Computed values

compound & space group & case & functional & remark & result \\
\hline
CaHgSn & P6$_{3}$mc, No. 186 & - & DFT (PBEsol) & - & formation energy -0.62 eV per atom \\
CuPtTeO6 & C2/c & at 600 K & DFT (r2SCAN) & - & phonon frequency below which 50% of the heat is carried for a grain size of 100 nm 77 cm⁻¹; phonon frequency below which 90% of the heat is carried for a grain size of 100 nm 230 cm⁻¹ \\
AlCl3O2S & P-1, no. 2 & - & r2SCAN+rVV10 & - & hole effective mass m$_{h}$* at 13° to the [111] axis 4.0 mₑ; hole effective mass m$_{h}$* at 10° to the [11$\bar{1}$] axis 7.5 mₑ; hole effective mass m$_{h}$* at 5° to the [1$\bar{1}$0] axis 12 mₑ \\
Ga$_{4}$Al$_{2}$O$_{9}$ & P$\bar{3}$c1, No. 165 & at a temperature of 600 K & DFT (r2SCAN) & - & phonon frequency below which 50% of the heat is carried 96 cm⁻¹; phonon frequency below which 90% of the heat is carried 200 cm⁻¹ \\
mohite (Cu$_{2}$SnS$_{3}$) & - & - & r2SCAN + SOC & The undoped crystal's own electrons and holes change the coefficient by 10 μV/K or more up to 10¹⁹ per cm³ at 300 K, up to 10²⁰ at 600 K and up to 10²⁰ at 900 K, and the second set's often at heavier doping and lower temperature too. Those values, of which some even have their sign reversed, hang on the gap, and on giving electrons and holes the same relaxation time. r2SCAN usually makes a gap too narrow. HSE06 gives these bands a gap of 0.57 eV & intrinsic S(300 K) along the σ$_{max}$ axis 32 uV/K; intrinsic S(600 K) along the σ$_{max}$ axis 38 uV/K; intrinsic S(900 K) along the σ$_{max}$ axis 17 uV/K; undoped Seebeck coefficient along the second-best conducting direction at 300 K -81 uV/K; undoped Seebeck coefficient along the second-best conducting direction at 600 K -61 uV/K; undoped Seebeck coefficient along the second-best conducting direction at 900 K -45 uV/K \\
Pm-3m SrTiO3(110) on F-43m AlP(110) & - & - & r2SCAN+rVV10 with HSE06 band edges & - & VBM of the film relative to the substrate -2.91 eV; CBM of the film relative to the substrate -1.84 eV \\
W$_{2}$AlB & P6$_{3}$/mmc, No. 194 & - & DFT (r2SCAN) & - & imaginary part of the interband dielectric function at 3 eV 14; imaginary part of the interband dielectric function at 5 eV 15 \\
ordered IrAsTe$_{0.25}$Se$_{0.75}$ & R3, No. 146 & - & optB88-vdW & - & formation energy -0.37 eV per atom \\
amorphous Si32Ge13Te55 & - & - & r2SCAN+rVV10 & a learned potential made the glass & harmonic heat capacity at 500 K 0.273 J/g·K; harmonic heat capacity at 600 K 0.275 J/g·K \\
MnCaSe$_{2}$ & R$\bar{3}$m, No. 166 & - & DFT (r2SCAN) & not the ground state & max. atomic spin moment m$_{s}$ 4.601 μ_B \\
AgInTe$_{2}$ & P$\bar{4}$m2, No. 115 & - & DFT (r2SCAN) & - & a 4.549 angstrom; length of lattice vector c 6.583 angstrom \\
LiTl$_{3}$Zr$_{2}$S$_{6}$ & C2/m, No. 12 & - & DFT (r2SCAN) & - & distance to the convex hull 9 meV atom⁻¹; cohesive energy of the solid 4.39 eV per atom; ρ 5.87 g/cm3; DFT+SOC formation energy -1.273 eV per atom \\
Al10Re2Th(001) surface & Cmcm, no. 63 & - & DFT (r2SCAN) & - & surface formation energy 1.54 J m⁻² \\
Heusler ScPd2Sn & Fm-3m & - & rev-vdW-DF2 & - & density of electronic states g(E) within roughly 0.2 eV on either side of the Fermi level 0.510 states/eV per atom; average band velocity magnitude at E$_{F}$ 4.913 10⁵ m/s \\
Al$_{0.9}$Hf$_{0.1}$O$_{1.55}$ on a 4H-SiC substrate & - & - & r2SCAN with hybrid band edges & a learned potential made the glass; this method failed a lab check: barrier for electrons & CBM of the insulator relative to the semiconductor 0.958 eV \\
Cu2SnCl6 & R3 & - & r2SCAN+rVV10 shifted to the HSE06 gap & - & calculated offset of the absorption onset above the band gap 0.11 eV; optical absorption edge at 10 μm⁻¹ (direct transitions only) 2.61 eV; direct optical absorption coefficient α at λ = 589 nm 0.00 per μm; ideal solar conversion efficiency of a 0.5 micron thick PV cell without phonon-assisted absorption 16.2 % \\
Ca2YSbO6 & R-3 & (11-20) surface, ending in O over O and O & DFT (r2SCAN) & - & surface formation energy 1.28 J m⁻² \\
Te(10$\bar{1}$0) [P3$_{1}$21]/Li$_{3}$As(10$\bar{1}$1) [P6$_{3}$/mmc] & - & - & r2SCAN+rVV10 & - & work per unit area to separate the interface into two free surfaces 0.723 J m⁻²; shortest nearest-neighbour distance across the interface 2.71 angstrom; interface dipole potential step ΔV 1.76 eV \\
SOCl2 & P21/m & at 4 GPa & r2SCAN+D3(BJ) & without LO-TO splitting & top zone-centre optical mode 1250 cm⁻¹ \\
SrPdP & P6$_{3}$/mmc, No. 194 & - & DFT (r2SCAN) & - & plasma frequency along the a axis 5.9 eV; c-axis plasma frequency 0.89 eV \\
Pd$_{13}$Cu$_{3}$ & Amm2, No. 38 & - & DFT (r2SCAN) & - & mean Bader basin volume V$_{Bader}$ of Pd 15.1 Å^3; mean Bader basin volume V$_{Bader}$ of Cu 11.3 Å^3 \\
In3S4 & Fd-3m & -0.5% uniaxial strain along [001] & BLYP & - & density of electronic states g(E) within roughly 0.4 eV on either side of the Fermi level 0.336 states/eV per atom \\
Pt(111) [Fm$\bar{3}$m]/Ba$_{2}$OTe(001) [P4/nmm] Schottky contact, coincidence cell 2 & - & - & r2SCAN+rVV10 with HSE06 band edges & this method failed a lab check: a barrier's change between two metals on one substrate & Φ$_{Bn}$ 0.609 eV; Φ$_{Bp}$ 1.81 eV \\
PdPtZn$_{2}$ & P4/mmm, No. 123 & - & DFT (r2SCAN) & - & distance between the nearest palladium and zinc atoms 2.65 angstrom; distance between the nearest platinum and zinc atoms 2.65 angstrom \\